DFT results

[r2SCAN] BaPb2IF5 [P4/nmm]: isochoric heat capacity (50 K) = 85.5 J/(mol K), isochoric heat capacity (100 K) = 146.7 J/(mol K), isochoric heat capacity (200 K) = 195.3 J/(mol K), isochoric heat capacity (298 K) = 210.6 J/(mol K), isochoric heat capacity (600 K) = 220.5 J/(mol K), isochoric heat capacity (1000 K) = 223.2 J/(mol K)
[r2SCAN] Ba5Rh2O9 [P321]: energy above hull = 0.0 meV/atom, cohesive energy = 5.16 eV/atom, states at Fermi level = 0.40 per eV per atom, unenhanced Sommerfeld coefficient = 15.0 mJ/(mol K²), density = 6.55 g/cm³
[r2SCAN] WMoRhPt [Pmmm]: lowest optical phonon at the zone centre (negative if imaginary) = 105.7 cm⁻¹, mean linear thermal expansion coefficient at 300 K = 7.216 10⁻⁶/K, mean Grüneisen parameter at 300 K = 2.468, heat capacity at constant pressure at 300 K = 98.32 J/(mol K), entropy at 298.15 K = 138.32 J/(mol K)
[r2SCAN] Sc6P2SeS3 [C2/m]: energy above hull = 16 meV/atom, cohesive energy = 5.50 eV/atom, states at Fermi level = 0.39 per eV per atom, unenhanced Sommerfeld coefficient = 10.9 mJ/(mol K²), density = 3.78 g/cm³
[PBEsol+DMFT] WRh(1 1 0) surface [P4/mmm], 11.6 Å slab: electronic heat capacity coefficient γ = 4.132 mJ/(mol K²)
[r2SCAN] AgScP2O7 [C2]: isochoric heat capacity (50 K) = 35 J/(mol K), isochoric heat capacity (100 K) = 80 J/(mol K), isochoric heat capacity (200 K) = 144 J/(mol K), isochoric heat capacity (298 K) = 183 J/(mol K), isochoric heat capacity (600 K) = 238 J/(mol K), isochoric heat capacity (1000 K) = 260 J/(mol K)
[PBEsol+DMFT] ordered Hf0.5Ti0.5Te3 [Pm]: electronic heat capacity coefficient γ = 2.836 mJ/(mol K²)
[r2SCAN] NiMnSe3 [R-3]: energy above hull = 82 meV/atom, cohesive energy = 3.58 eV/atom, states at Fermi level = 0.16 per eV per atom, unenhanced Sommerfeld coefficient = 1.95 mJ/(mol K²), density = 6.13 g/cm³
[r2SCAN] ordered Ga0.75Al0.25N [Pm]: volume at 300 K = 11.22 Å³/atom, density at 300 K = 5.40 g/cm³, static bulk modulus = 201 GPa, bulk modulus at 0 K = 196 GPa, bulk modulus at 300 K = 195 GPa, heat capacity at constant pressure at 300 K = 34.0 J/(mol K)
[r2SCAN] V4Mo3Pd [P4/mmm]: energy above hull = 38 meV/atom, cohesive energy = 5.09 eV/atom, states at Fermi level = 0.70 per eV per atom, unenhanced Sommerfeld coefficient = 13.20 mJ/(mol K²), density = 8.72 g/cm³
[PBEsol+DMFT] Zr2PdSi2 [Immm], at 6 GPa: electronic heat capacity coefficient γ = 6.865 mJ/(mol K²)
[r2SCAN+rVV10] Tl3InNp2S6 [C2/m]: energy above hull = 45 meV/atom, cohesive energy = 4.36 eV/atom, states at Fermi level = 0.03 per eV per atom, unenhanced Sommerfeld coefficient = 0.7 mJ/(mol K²), density = 7.36 g/cm³, formation energy with spin-orbit coupling = -1.101 eV/atom
[r2SCAN+rVV10] SnSeS [P63mc]: vibrational entropy (50 K) = 13.2 J/(mol K), vibrational entropy (100 K) = 36.0 J/(mol K), vibrational entropy (200 K) = 75.3 J/(mol K), vibrational entropy (298 K) = 102.3 J/(mol K), vibrational entropy (600 K) = 152.7 J/(mol K), vibrational entropy (1000 K) = 190.5 J/(mol K)
[r2SCAN] MgPd2Sn [Fm-3m]: vibrational entropy (50 K) = 24.0 J/(mol K), vibrational entropy (100 K) = 64.0 J/(mol K), vibrational entropy (200 K) = 121.2 J/(mol K), vibrational entropy (298 K) = 158.8 J/(mol K), vibrational entropy (600 K) = 226.8 J/(mol K), vibrational entropy (1000 K) = 277.2 J/(mol K)
[PBEsol+DMFT] LaCoBN [P4/nmm]: electronic heat capacity coefficient γ = 2.256 mJ/(mol K²)
[r2SCAN+rVV10] YInPo2 [R-3m]: energy above hull = 25 meV/atom, cohesive energy = 3.86 eV/atom, states at Fermi level = 0.016 per eV per atom, unenhanced Sommerfeld coefficient = 0.16 mJ/(mol K²), density = 7.30 g/cm³, formation energy with spin-orbit coupling = -0.791 eV/atom
[r2SCAN] Y3Mg4 [I4/mmm]: energy above hull = 59 meV/atom, cohesive energy = 2.79 eV/atom, states at Fermi level = 0.78 per eV per atom, unenhanced Sommerfeld coefficient = 12.81 mJ/(mol K²), density = 3.17 g/cm³
[r2SCAN] Ge(TeO3)2 [P21/c]: isochoric heat capacity (50 K) = 31.5 J/(mol K), isochoric heat capacity (100 K) = 71.1 J/(mol K), isochoric heat capacity (200 K) = 129.6 J/(mol K), isochoric heat capacity (298 K) = 164.7 J/(mol K), isochoric heat capacity (600 K) = 205.2 J/(mol K), isochoric heat capacity (1000 K) = 216.9 J/(mol K)
[r2SCAN+rVV10] MoSeS [P-3m1]: isochoric heat capacity (50 K) = 10.5 J/(mol K), isochoric heat capacity (100 K) = 31.8 J/(mol K), isochoric heat capacity (200 K) = 56.7 J/(mol K), isochoric heat capacity (298 K) = 65.7 J/(mol K), isochoric heat capacity (600 K) = 72.3 J/(mol K), isochoric heat capacity (1000 K) = 73.8 J/(mol K)
[r2SCAN] CdSnGeAsP [P1]: vibrational entropy (50 K) = 31.5 J/(mol K), vibrational entropy (100 K) = 75.0 J/(mol K), vibrational entropy (200 K) = 142.0 J/(mol K), vibrational entropy (298 K) = 187.5 J/(mol K), vibrational entropy (600 K) = 271.5 J/(mol K), vibrational entropy (1000 K) = 334.5 J/(mol K)
[PBEsol+DMFT] Fe3Co2Ni [P4mm]: electronic heat capacity coefficient γ = 88.14 mJ/(mol K²)
[r2SCAN] Th2Co7 [R-3m]: energy above hull = 46 meV/atom, cohesive energy = 5.04 eV/atom, states at Fermi level = 1.04 per eV per atom, unenhanced Sommerfeld coefficient = 22.05 mJ/(mol K²), density = 10.87 g/cm³, formation energy with spin-orbit coupling = -0.057 eV/atom
[r2SCAN] ordered Ba0.75Ca0.25F2 [I4/mmm]: vibrational entropy (50 K) = 7.5 J/(mol K), vibrational entropy (100 K) = 27.3 J/(mol K), vibrational entropy (200 K) = 63.9 J/(mol K), vibrational entropy (298 K) = 90.3 J/(mol K), vibrational entropy (600 K) = 140.4 J/(mol K), vibrational entropy (1000 K) = 178.2 J/(mol K)
[r2SCAN] Ca3Ru4Sn4 [I-43m]: energy above hull = 73 meV/atom, cohesive energy = 4.41 eV/atom, states at Fermi level = 0.66 per eV per atom, unenhanced Sommerfeld coefficient = 17.2 mJ/(mol K²), density = 6.51 g/cm³, formation energy with spin-orbit coupling = -0.362 eV/atom